| Compound | Space group | Theory | Energy above hull [meV/atom] | States at Fermi level [per eV per atom] | Unenhanced Sommerfeld coefficient [mJ/(mol K²)] | Density [g/cm³] | States at Fermi level with spin-orbit coupling [per eV per atom] |
|---|---|---|---|---|---|---|---|
| PaPu2F12 | C2/m | r2SCAN+U | 21 | 0.61 | 21.6 | 6.80 | 0.57 |